Calculated properties

r2SCAN run on TiCl2 in Fm-3m (remark: another spin order may be lower) finished: total magnetic moment = 2.00 μB per formula unit
HSE06 run on triclinic Zr3VTa6Si8 in P1, #1 (remark: another spin order may be lower) finished: total magnetic moment = 2.15 μB per formula unit
r2SCAN+rVV10 run on monoclinic Na13Sn4TcO18 in C2, #5 finished: total magnetic moment = 0.00 μB per formula unit
r2SCAN+U run on tetragonal Mg30FeNbO32 in P4/mmm, #123 finished: total magnetic moment = 1.00 μB per formula unit
HSE06 run on Cu3Ga3Se4S2 in C222 finished: total magnetic moment = 0.00 μB per formula unit
optB86b-vdW run on Li2Pd in Fm-3m finished: total magnetic moment = 0.00 μB per formula unit
MS2 run on tetragonal MnPt5Ni6 in P4/mmm, #123 (remark: another spin order may be lower) finished: total magnetic moment = 10.56 μB per formula unit
HSE06 run on SrZnPH in P4/nmm finished: total magnetic moment = 0.00 μB per formula unit